DFT results

r²SCAN gives Ti5Si3/Si(111), with interfacial Hf an energy per unit interface area of 0.70 J/m^2.

r²SCAN predicts that PdCa3Na5 in P-62m, no. 189 has a middle principal plasma frequency normalised by the highest of 0.97, a flat-surface solar absorptance of 17 %, a visible light transmittance of a film 10 nm thick of 72 %, a localised surface plasmon Q factor (−ε1/ε2) for 633 nm light of 3.58, a reflectance at 633 nm of 85 % and a difference in %R between polarizations (λ = 633 nm) of 3 points.

r²SCAN gives In2CoMg in Cmcm, no. 63 a d ln M/d ln V of 1.44 and a bulk modulus (K) of 65.1 GPa.

MACE-MPA-0+D3(BJ) (machine-learned potential) predicts that C4H6Cl10Ge4 in P-1, no. 2 (-1% axial strain in the [010] direction) has a V/N of 20.8 Å³/atom.

r2SCAN+rVV10 shifted to the HSE06 gap gives CsNaTiS3 in C2/c a calculated absorption onset relative to the band gap of 0.00 eV, a direct optical absorption onset E_onset at 10 μm⁻¹ of 2.78 eV, an optical absorption coefficient for vertical transitions at a wavelength of 589 nm of 0.00 per μm and an ideal PCE at 0.5 μm absorber thickness (direct transitions only) of 15.7 %.

G0W0 with spin-orbit coupling predicts that Al3YN4 in Cm, no. 8 has a calculated bandgap energy of 4.10 eV.

r²SCAN gives Pt7Cu2 in P-31m an elastic constant C11 of 402 GPa, an elastic constant C12 of 189 GPa, an elastic constant C13 of 174 GPa, an elastic constant C33 of 364 GPa, an elastic constant C44 of 55.8 GPa and an elastic constant C15 of 17.3 GPa.

r2SCAN+rVV10 gives the CaHBr bilayer (remark: this method failed a lab check: normal stiffness) a normal stiffness per unit area of 34.0 GPa/nm.

PET-OMat-S (machine-learned potential) gives AlAg2Cu5 in C2/m a frequency of the lowest Γ-point optical mode (negative values denote imaginary frequencies) of 69.77 cm-1.

r2SCAN+rVV10 shifted to the HSE06 gap gives C4H10NO5P in P-1, no. 2 a long-wavelength refractive index of 1.56, a high-frequency relative permittivity of 2.42, a n at 589 nm of 1.57, a double refraction at long wavelengths of 0.093, a birefringence value (Δn) at λ = 589 nm of 0.098 and a constringence of 72.

HSE06 predicts that substitutional yttrium on the zirconium site neighboring substitutional nitrogen on the oxygen site in monoclinic zirconium(IV) oxide (remark: shallow levels aren't counted) has a minimum stable charge of -2 e.

r²SCAN gives CuPdBa2P2 in P-6m2, no. 187 a density of electronic states at εF of 0.22 per eV per atom.

r2SCAN+rVV10 predicts that Cu3(SeO3)2Br2 in C2/m (at 300 K) has a lattice contribution to the thermal conductivity of 1.7 W m-1 K-1, a kL (no isotope scattering) of 1.7 W m-1 K-1, a lattice thermal conductivity at a grain size of 100 nm of 1.3 W m-1 K-1, a thermal diffusivity due to phonons of 0.82 mm²/s, a CV per unit volume of 2.06 MJ/(m³ K) and an anharmonic linewidth/frequency (heat-capacity-weighted, %) of 4.7.

r²SCAN gives BiNbMg14 in P-6m2, no. 187 a unit cell dimension a of 6.338 Å and a cell parameter along the c axis of 10.21 Å.

Boltzmann equation in r2SCAN gives Na2RbAsO4 in I-42m, no. 121 a relative coherence contribution to the lattice thermal conductivity at room temperature (BTE, r2SCAN) of 11.75 %, a ratio of the largest to the smallest principal lattice thermal conductivity at room temperature calculated with r2SCAN of 1.4, a κ_lat along the lowest-conductivity axis (T = 300 K, r²SCAN) of 1.80 W m-1 K-1, a mean relative phonon linewidth at room temperature (r2SCAN) of 3.9 % and an average κL at room temperature (BTE, r2SCAN) of 2.28 W m-1 K-1.

r²SCAN predicts that YRhGa3Ge in I4mm has a formation energy per atom of -0.66 eV atom⁻¹.